Ga₃CoY₂ (Cm, no. 8) by r2SCAN => electrons per atom (filled shells, Y 4d) 2.1, band centre from the Fermi level (filled shells, Y 4d) -2.25 eV, electrons per atom (filled shells, Co 3d) 7.7, band centre from the Fermi level (filled shells, Co 3d) -2.16 eV, electrons per atom (filled shells, Ga 4s) 1.1, band centre from the Fermi level (filled shells, Ga 4s) -6.69 eV
iron(III) metaphosphate (P2₁2₁2₁, no. 19) by r2SCAN+U => electrons per atom (filled shells, Fe 3d) 5.6, band centre from the valence band top (filled shells, Fe 3d) -5.48 eV, electrons per atom (filled shells, P 3p) 1.1, band centre from the valence band top (filled shells, P 3p) -5.66 eV, electrons per atom (filled shells, O 2p) 5.0, band centre from the valence band top (filled shells, O 2p) -2.85 eV
YZr2Co3 (P4/mmm) by r2SCAN => electrons per atom (filled shells, Y 4d) 2.3, band centre from the Fermi level (filled shells, Y 4d) -1.95 eV, electrons per atom (filled shells, Zr 4d) 3.2, band centre from the Fermi level (filled shells, Zr 4d) -2.33 eV, electrons per atom (filled shells, Co 3d) 7.8, band centre from the Fermi level (filled shells, Co 3d) -2.17 eV
Sn₂ZnSc (P4/mmm, no. 123) by r2SCAN => electrons per atom (filled shells, Sc 3d) 2.1, band centre from the Fermi level (filled shells, Sc 3d) -2.16 eV, electrons per atom (filled shells, Zn 3d) 10, band centre from the Fermi level (filled shells, Zn 3d) -7.69 eV, electrons per atom (filled shells, Sn 5s) 1.5, band centre from the Fermi level (filled shells, Sn 5s) -7.59 eV
Zn₂CuPt₃ (P4/mmm, no. 123) by r2SCAN => electrons per atom (filled shells, Pt 5d) 9.3, band centre from the Fermi level (filled shells, Pt 5d) -3.17 eV, electrons per atom (filled shells, Cu 3d) 9.7, band centre from the Fermi level (filled shells, Cu 3d) -2.32 eV, electrons per atom (filled shells, Zn 3d) 10, band centre from the Fermi level (filled shells, Zn 3d) -7.29 eV
YbTlSe₂ (R-3m, no. 166) by r2SCAN+rVV10 => electrons per atom (filled shells, Se 4p) 4.5, band centre from the Fermi level (filled shells, Se 4p) -1.92 eV
AgZn4Al (F-43m) by r2SCAN => electrons per atom (filled shells, Ag 4d) 9.8, band centre from the Fermi level (filled shells, Ag 4d) -5.46 eV, electrons per atom (filled shells, Zn 3d) 10, band centre from the Fermi level (filled shells, Zn 3d) -8.35 eV, electrons per atom (filled shells, Al 3p) 3.2, band centre from the Fermi level (filled shells, Al 3p) -4.11 eV
TbAg(C2O4)(SO4)·H2O (C2/m) by r2SCAN+rVV10 => electrons per atom (filled shells, C 2p) 1.9, band centre from the valence band top (filled shells, C 2p) -7.21 eV, electrons per atom (filled shells, S 3p) 1.2, band centre from the valence band top (filled shells, S 3p) -6.90 eV, electrons per atom (filled shells, O 2p) 4.8, band centre from the valence band top (filled shells, O 2p) -3.98 eV
PdZnY₂O₆ (P2₁/c, no. 14) by r2SCAN => electrons per atom (filled shells, O 2p) 5.0, band centre from the valence band top (filled shells, O 2p) -2.61 eV
Al₄Ce₃Si₆ (P-3m1, no. 164) by r2SCAN => electrons per atom (filled shells, Ce 5d) 2.3, band centre from the Fermi level (filled shells, Ce 5d) -2.71 eV, electrons per atom (filled shells, Ce 4f) 1.2, band centre from the Fermi level (filled shells, Ce 4f) -0.43 eV, electrons per atom (filled shells, Al 3p) 1.9, band centre from the Fermi level (filled shells, Al 3p) -4.72 eV
IrBaO₂ (Cmcm, no. 63) by r2SCAN => electrons per atom (filled shells, Ba 5p) 5.9, band centre from the Fermi level (filled shells, Ba 5p) -12.99 eV, electrons per atom (filled shells, Ir 5d) 7.4, band centre from the Fermi level (filled shells, Ir 5d) -2.89 eV, electrons per atom (filled shells, O 2p) 5.0, band centre from the Fermi level (filled shells, O 2p) -4.71 eV
Zn₃CuPt₂Hf₃ (P-62m, no. 189) by r2SCAN => electrons per atom (filled shells, Zn 3d) 9.9, band centre from the Fermi level (filled shells, Zn 3d) -7.30 eV
C14H16N2O (P-1) by r2SCAN+rVV10 => electrons per atom (filled shells, C 2p) 2.8, band centre from the valence band top (filled shells, C 2p) -5.09 eV, electrons per atom (filled shells, H 1s) 0.7, band centre from the valence band top (filled shells, H 1s) -5.53 eV, electrons per atom (filled shells, O 2p) 4.7, band centre from the valence band top (filled shells, O 2p) -3.46 eV
ScCo₃Cs₂F₁₂ (P-1, no. 2) by r2SCAN+U => electrons per atom (filled shells, F 2p) 5.7, band centre from the valence band top (filled shells, F 2p) -4.18 eV
Bi₂Eu₂KCs (P4mm, no. 99) by r2SCAN+rVV10 => electrons per atom (filled shells, Cs 5p) 5.9, band centre from the valence band top (filled shells, Cs 5p) -10.05 eV, electrons per atom (filled shells, K 3p) 6.0, band centre from the valence band top (filled shells, K 3p) -15.83 eV, electrons per atom (filled shells, Eu 5d) 1.3, electrons per atom (filled shells, Eu 4f) 6.9
Ni₂Sc₆Sb (Immm, no. 71) by r2SCAN => electrons per atom (filled shells, Sc 3d) 1.9, band centre from the Fermi level (filled shells, Sc 3d) -1.57 eV, electrons per atom (filled shells, Ni 3d) 8.8, band centre from the Fermi level (filled shells, Ni 3d) -2.39 eV, electrons per atom (filled shells, Sb 5s) 1.6, band centre from the Fermi level (filled shells, Sb 5s) -10.42 eV
C16H14N2O6S2 (P21/c) by r2SCAN+rVV10 => electrons per atom (filled shells, C 2p) 2.8, band centre from the valence band top (filled shells, C 2p) -4.16 eV, electrons per atom (filled shells, H 1s) 0.7, band centre from the valence band top (filled shells, H 1s) -5.41 eV, electrons per atom (filled shells, O 2p) 4.7, band centre from the valence band top (filled shells, O 2p) -3.01 eV
Al₉Cu₄La₁₁ (Cmmm, no. 65) by r2SCAN => electrons per atom (filled shells, Al 3p) 2.1, band centre from the Fermi level (filled shells, Al 3p) -1.65 eV
RhNiYGe₂ (P4/nmm, no. 129) by r2SCAN => electrons per atom (filled shells, Y 4d) 2.1, band centre from the Fermi level (filled shells, Y 4d) -2.90 eV, electrons per atom (filled shells, Rh 4d) 8.3, band centre from the Fermi level (filled shells, Rh 4d) -2.93 eV, electrons per atom (filled shells, Ni 3d) 8.9, band centre from the Fermi level (filled shells, Ni 3d) -2.38 eV
CuPdLaAs₂ (I-4m2, no. 119) by r2SCAN => electrons per atom (filled shells, La 5d) 2.1, electrons per atom (filled shells, La 4f) 0.2, band centre from the Fermi level (filled shells, La 4f) -1.85 eV, electrons per atom (filled shells, Pd 4d) 9.2, band centre from the Fermi level (filled shells, Pd 4d) -3.60 eV, electrons per atom (filled shells, Cu 3d) 9.7
LaRhCuGaSn (P4/nmm) by r2SCAN => electrons per atom (filled shells, Sn 5s) 1.4, band centre from the Fermi level (filled shells, Sn 5s) -7.62 eV, electrons per atom (filled shells, Sn 5p) 3.0, band centre from the Fermi level (filled shells, Sn 5p) -2.49 eV
SnGaPtCa (C2/m, no. 12) by r2SCAN => electrons per atom (filled shells, Sn 5s) 1.5, band centre from the Fermi level (filled shells, Sn 5s) -7.72 eV, electrons per atom (filled shells, Sn 5p) 2.9, band centre from the Fermi level (filled shells, Sn 5p) -3.39 eV
Pa3Pd2Si4 (C2/m) by r2SCAN => electrons per atom (filled shells, Si 3p) 2.7, band centre from the Fermi level (filled shells, Si 3p) -3.42 eV
CuNi (P6₃/mmc, no. 194) by r2SCAN => electrons per atom (filled shells, Ni 3d) 8.9, band centre from the Fermi level (filled shells, Ni 3d) -1.68 eV, electrons per atom (filled shells, Cu 3d) 9.8, band centre from the Fermi level (filled shells, Cu 3d) -2.92 eV